- SrMgSi (space group Pnma): r²SCAN with HSE06 band edges p-type pinning energy E_pin(p) − E_VBM -0.76 eV, n-type Fermi-level limit below the conduction band edge -0.62 eV
- HfTi2PtAu2Al3 (space group Amm2): SevenNet-0 (machine-learned potential) frequency of the lowest Γ-point optical mode (negative values denote imaginary frequencies) 59.83 1/cm
- CsIn2PuBr6 (space group P1): r²SCAN+rVV10 volume per atom 37.0 Å³ per atom
- Li2P2S6 (space group C2/m), mobile holes (h⁺): HSE06+SOC max. power factor/τ (T = 300 K) 15 ×10¹⁰ W/(m K² s), max. power factor/τ (T = 600 K) 35 ×10¹⁰ W/(m K² s), max. power factor/τ (T = 900 K) 47 ×10¹⁰ W/(m K² s)
- BaAu2SnSb (space group I-4m2), (100) facet, 7.1 Å film: DFT-LDA computed E_gap 0.00 eV
- Cu2In2TeS3 (space group C2): HSE06+SOC intrinsic electron or hole concentration at 600 K 1e+15 cm^-3, intrinsic electron or hole concentration at 900 K 6e+16 cm^-3
- Sc2S2Te (space group P-3m1): PET-OMat-S (machine-learned potential) (remark: without LO-TO splitting) highest phonon wavenumber at q = 0 (without LO–TO splitting) 300 1/cm
- cubic Bi2Ir2O7(111) with a hexagonal Hf2S(0001) overlayer: r²SCAN+rVV10 work of separation 4.70 J m-2, shortest interatomic distance across the interface 2.08 Å, contact potential across the interface 0.37 eV
- KOsBr6 (space group R-3m): HSE computed smallest direct gap 1.41 eV
- α-PbO2-type manganese(II) fluoride: r²SCAN+U formation energy relative to the convex hull 0.0 meV per atom, density 3.99 g/cm3; vs measured: density 3.99 g/cm³ (orthorhombic high-pressure phase (II), X-ray density, X-ray diffraction)
- Ba2CaIn2P4 (space group C2/m), (100) facet, top layer P, then In: r²SCAN+rVV10 surface energy per unit area 0.86 J m-2
- Al2SiSe (space group I-42d): r²SCAN r2SCAN phonon thermal conductivity in the a direction at room temperature from Boltzmann transport theory 18.40 W m⁻¹ K⁻¹, BTE-calculated b-direction phonon thermal conductivity κph at room temperature in r2SCAN 18.40 W m⁻¹ K⁻¹, phonon thermal conductivity along the c axis at room temperature from r2SCAN Boltzmann transport calculations 17.34 W m⁻¹ K⁻¹, phonon mean free path at 50% cumulative lattice thermal conductivity at room temperature (BTE, r2SCAN) 118.5 nm, directionally averaged lattice thermal conductivity κl at room temperature for a monoisotopic composition (Peierls–Boltzmann equation, r2SCAN) 18.90 W m⁻¹ K⁻¹, four-phonon scattering fraction for heat-carrying modes at room temperature from the Boltzmann transport equation with r2SCAN 7.6 %
- Co2FeO4 (space group Imma), (011) surface, ending in half a plane of Fe over Co, from the bulk band edges: r²SCAN+U CBM depth below vacuum 2.86 eV
- SrIr2Ga3 (space group P6/mmm): r²SCAN modulus of elasticity in shear 44 GPa, Young's modulus (Y) 118 GPa
- Yb5Pb3 (space group P63/mcm): r²SCAN net magnetic moment μ 0.16 μ_B/atom
- ScRuB4 (space group Cmmm): r²SCAN partial DOS of Sc 3d states at EF per eV and Sc atom 0.26, partial DOS of Ru 4d states at EF per eV and Ru atom 0.49, partial DOS of B 2p states at EF per eV and B atom 0.091